Computed values

Li2BeBr4 (I-42m) | r2SCAN+rVV10 | electron DOS mass mde: 0.38 m₀ | effective conduction band density of states (300 K): 6e+18 cm^-3 | energy offset of the second conduction band from the first: 0.28 eV | hole effective mass: 4.1 m₀ | density-of-states mass md* for holes: 9.5 m₀ | effective density of states in the valence band at 300 K: 7.4e+20 cm^-3
orthorhombic Ag2TeSe2S (Cmc2_1, No. 36) | r2SCAN+rVV10 | electron DOS mass mde: 2.5 m₀ | effective conduction band density of states (300 K): 1e+20 cm^-3 | energy offset of the second conduction band from the first: 0.00 eV | hole effective mass: 1.8 m₀ | density-of-states mass md* for holes: 3.8 m₀ | effective density of states in the valence band at 300 K: 1.9e+20 cm^-3
monoclinic LiAgYCl5 (C2/c, No. 15) | r2SCAN+rVV10 | electron DOS mass mde: 0.96 m₀ | effective conduction band density of states (300 K): 2.4e+19 cm^-3 | energy offset of the second conduction band from the first: 0.23 eV | hole effective mass: 4.4 m₀ | density-of-states mass md* for holes: 5.9 m₀ | effective density of states in the valence band at 300 K: 3.6e+20 cm^-3
RbNaThCl6 (P-31c) | r2SCAN+rVV10 | electron DOS mass mde: 37 m₀ | effective conduction band density of states (300 K): 5.6e+21 cm^-3 | energy offset of the second conduction band from the first: 0.00 eV | hole effective mass: 21 m₀ | density-of-states mass md* for holes: 25 m₀ | effective density of states in the valence band at 300 K: 3.2e+21 cm^-3
TlInCr2O8 (P-3m1) | r2SCAN | electron DOS mass mde: 12 m₀ | effective conduction band density of states (300 K): 1e+21 cm^-3 | energy offset of the second conduction band from the first: 0.00 eV | hole effective mass: 3.6 m₀ | density-of-states mass md* for holes: 11 m₀ | effective density of states in the valence band at 300 K: 8.6e+20 cm^-3
orthorhombic NaGe2N3 (Cmc2_1, No. 36) | r2SCAN | electron DOS mass mde: 0.28 m₀ | effective conduction band density of states (300 K): 3.8e+18 cm^-3 | energy offset of the second conduction band from the first: 1.82 eV | hole effective mass: 2.3 m₀ | density-of-states mass md* for holes: 8.1 m₀ | effective density of states in the valence band at 300 K: 5.8e+20 cm^-3
CsSr2TaO5 (Immm) | r2SCAN | electron DOS mass mde: 1.9 m₀ | effective conduction band density of states (300 K): 6.4e+19 cm^-3 | energy offset of the second conduction band from the first: 0.00 eV | hole effective mass: 5.7 m₀ | density-of-states mass md* for holes: 11 m₀ | effective density of states in the valence band at 300 K: 9.7e+20 cm^-3
CsRb2K(TeO3)2 (P321) | r2SCAN | electron DOS mass mde: 1.9 m₀ | effective conduction band density of states (300 K): 6.6e+19 cm^-3 | energy offset of the second conduction band from the first: 0.75 eV | hole effective mass: 8.4 m₀ | density-of-states mass md* for holes: 7.0 m₀ | effective density of states in the valence band at 300 K: 4.6e+20 cm^-3